First-principles data

According to LDA, CrRh (space group P4/mmm) has a volume of 12.1 Å³ per atom.
At the r2SCAN level, Mg3Pt2Ge2 (space group Pbcm) shows a volume of 17.8 Å³ per atom.